First-principles data

compound, symmetry, method, remark, result
Al₃IrO₆, R3, r2SCAN, -, "unit cell volume (hexagonal axes, Z = 3) 274.5 Å³"
NaV₃Ni₂O₈, Cm, PBE+U, -, cell volume V (28 atoms) 315.8 Å³
Ca₂AgAl₇, P-4m2, PET-MAD-S 1.6 (machine-learned potential), -, unit cell volume (10 atoms) 208.3 Å³
CoSbS, P2₁3, PBEsol, -, unit-cell volume (12 atoms) 190.5 Å³
ScHf₁₀N₁₂, P-31m, r2SCAN, -, unit cell volume 275.5 Å³; number of atoms in the cell 23; volume per atom 11.98 Å³
zinc-blende MgTe, -, PET-OMAD-S+D3(BJ) (machine-learned potential), -, unit-cell volume 256.3 Å³; number of atoms in the cell 8; volume per atom 32.04 Å³
YRh₃Al₂, P6/mmm, PBEsol, -, conventional cell volume 98.89 Å³; number of atoms in the cell 6
TiTa₃S₆, P6₃22, r2SCAN, -, unit cell volume 361.0 Å³; number of formula units Z 2
Rb2CuF5, P4/mmm, PBEsol, not the ground state; doubtful, cell volume 144.9 Å³; number of atoms in the cell 8; volume per atom 18.12 Å³
Lu₃Ru₂In, P4/mmm, PBEsol, -, volume of the unit cell 119.3 Å³; number of formula units Z 1
Hg₃SnZnTe₅, R3m, LDA, -, unit cell volume (hexagonal axes) 790.0 Å³; number of formula units Z 3
Y₃TaO₇, P1, r2SCAN, -, unit cell volume (22 atoms) 299.0 Å³